First-principles data

Calculations on Hg1 Ho2 O4 (space group No. 12) with DFT-r2SCAN yield an elastic constant (C46) of -5.1 GPa.
Calculations on Co1 O6 Pb2 Te1 (space group No. 2) with r2SCAN+U yield an elastic constant (C24) of -0.9 GPa, an elastic constant (C25) of -4.3 GPa, an elastic constant (C26) of 20.4 GPa, an elastic constant (C34) of -7.9 GPa, an elastic constant (C35) of 6.8 GPa and an elastic constant (C36) of -13.9 GPa.
Calculations on K₂Mg(SO₄)₂·6H₂O (space group No. 14) with DFT-r2SCAN yield an elastic constant (C46) of -0.1 GPa.
Calculations on Er(IO₃)₃·2H₂O (space group No. 2) with r2SCAN+rVV10 yield an elastic constant (C11) of 95.6 GPa, an elastic constant (C12) of 21.9 GPa, an elastic constant (C13) of 30.8 GPa, an elastic constant (C22) of 58.7 GPa, an elastic constant (C23) of 26.3 GPa and an elastic constant (C33) of 74.3 GPa.
With DFT-r2SCAN, we obtain for Ca3RhAl3Si2 (space group P-62m) an elastic constant (C11) of 116 GPa, an elastic constant (C12) of 51.4 GPa, an elastic constant (C13) of 52.0 GPa, an elastic constant (C33) of 149 GPa and an elastic constant (C44) of 66.8 GPa.
Calculations on Ba1 Ga2 Sr2 (space group No. 36) with r2SCAN+rVV10 yield an elastic constant (C11) of 47.7 GPa, an elastic constant (C12) of 12.0 GPa, an elastic constant (C13) of 15.5 GPa, an elastic constant (C22) of 39.1 GPa, an elastic constant (C23) of 8.9 GPa and an elastic constant (C33) of 22.7 GPa.
With DFT-r2SCAN, we obtain for Al10 Ce1 Ru2 (space group No. 63) an elastic constant (C11) of 240 GPa, an elastic constant (C12) of 52.3 GPa, an elastic constant (C13) of 54.0 GPa, an elastic constant (C22) of 268 GPa, an elastic constant (C23) of 52.7 GPa and an elastic constant (C33) of 231 GPa.
With DFT-r2SCAN, we obtain for Y2Pd3CuGa4 (space group P-4m2) an elastic constant (C11) of 123 GPa, an elastic constant (C12) of 99.7 GPa, an elastic constant (C13) of 116 GPa, an elastic constant (C33) of 126 GPa, an elastic constant (C44) of 34.0 GPa and an elastic constant (C66) of 26.2 GPa.